Computed values

Within r2SCAN+D4, LiOH·H₂O (Cm) is found to have a unit cell volume (12 atoms) of 89.76 Å³.
Within r2SCAN+D4, YAs₂O₄Cl (P2/c) is found to have a volume of the conventional unit cell of 235.2 Å³ and a number of formula units Z of 2.
intermetallic Pd₇PtIn₄ (P1̄) was studied in r²SCAN, where its cell volume V equals 198.5 Å³ and its number of atoms in the cell equals 12.
lithium tin antimonide (LiSnSb) (P4/nmm) was studied in r²SCAN, where its cell volume V equals 145.4 Å³ and its number of formula units Z equals 2.
Within SCAN+rVV10, Hf₂ZrSeTe₅ (P3m1) is found to have a unit cell volume of 267.9 Å³, a number of formula units Z of 1 and a volume per atom of 29.77 Å³.
Within vdW-DF-C09, Ta7Co (Im-3m) is found to have a unit-cell volume of 267.6 Å³ and a number of formula units Z of 2.
Within r2SCAN+rVV10, indium chromium telluride (In₂CrTe₆) (P2/m) is found to have a unit-cell volume (Z = 1) of 284.6 Å³ and a volume per atom of 31.62 Å³.
intermetallic In₃Ga₄Sn (Pmmn) was studied in r²SCAN, where its unit cell volume equals 367.4 Å³, its number of atoms in the cell equals 16 and its volume per atom equals 22.96 Å³.